First-principles data

- Pt4Cu2In2B (I4/mmm): r²SCAN Vzz at the Cu nucleus -1.38 ×10²¹ V/m², EFG asymmetry parameter η at the Cu site 0.00, Cu NQCC (absolute value) 7.34 MHz, frequency of the uppermost Cu NQR line 3.67 MHz, Vzz at the In nucleus -4.95 ×10²¹ V/m², EFG asymmetry parameter η at the In site 0.00
- intermetallic Mn₂CoAl₃ (No. 123): DFT-LDA mean density of states in a window of roughly ±0.2 eV centred on EF 0.471 states/eV per atom, spin polarisation near the Fermi level -26.54 %, maximum atom-resolved spin moment 2.293 μB
- CaIn₂TiO₆ (calcium indium titanium oxide) (No. 146), at 300 K: r²SCAN phonon frequency below which 50% of the heat is carried 62 1/cm, phonon frequency below which 90% of the heat is carried 126 1/cm
- La₃LuSc₂O₉ (lanthanum lutetium scandium oxide) (No. 156), -3% biaxial strain in the (0001) plane: HSE lattice strain perpendicular to the (0001) planes 3.519 %
- intermetallic TiRh₃Zn₂ (No. 65): r²SCAN Vzz at the Ti nucleus 0.46 ×10²¹ V/m², EFG asymmetry parameter η at the Ti site 0.37, Ti NQCC (absolute value) 2.78 MHz, frequency of the uppermost Ti NQR line 0.587 MHz
- intermetallic LaRhIn (No. 189): r²SCAN mean Bader effective charge QB of La 1.39 e, mean Bader effective charge QB of Rh -1.33 e, mean Bader effective charge QB of In -0.06 e
- NiZr2O5 (P2/m): r2SCAN+U mass density 5.12 g/cm3, energy relative to competing phases 193 meV atom⁻¹
- HfZr₃Sb₂P₂ (No. 156): r²SCAN N(EF) with SOC 0.24 per eV per atom
- Mg4ZnSe5 (R3m): r2SCAN+rVV10 and r2SCAN αe 0.659, electron polaron binding energy 26 meV, electron polaron effective mass 0.22 m_e, hole–LO-phonon Fröhlich coupling αh 1.73, Eb (hole polaron) 69 meV
- Ta₂ZrN₃ (tantalum zirconium nitride) (No. 194): GGA-PBEsol lowest ω_opt(Γ) (< 0 if imaginary) 68.42 1/cm, ab-plane electron-phonon resistivity at room temperature 17.22 μΩ·cm, 300 K lattice-scattering resistivity along c 52.27 μΩ·cm, λep 0.473, mean free path le of conduction electrons at room temperature 6.921 nm
- SrCa₇Mn₇TiO₂₂ (No. 8): r2SCAN+U DOS at EF 0.055 per eV per atom
- LiSr3RuO6 (R-3c): r²SCAN heat of formation -2.46 eV/atom
- intermetallic Nb₂Ni₃Ga (No. 194): r²SCAN average volume per atom 13.3 A^3/atom
- ScNi4Pt (F-43m): r²SCAN B0 193 GPa
- Ba₃SrF₈ (barium strontium fluoride) (No. 139): r²SCAN ε_inf 2.25, phonon contribution to the static permittivity 5.28, refractive index (RI) 1.50, birefringence Δn 0.000, R (below Eg) 0.040, optical polarizability 15.9 Å³ per formula unit
- Cu2Al3 (P-3m1), +2.4% uniaxial strain along [1-100]: WC mean density of states in a window of roughly ±0.2 eV centred on EF 0.274 states/eV per atom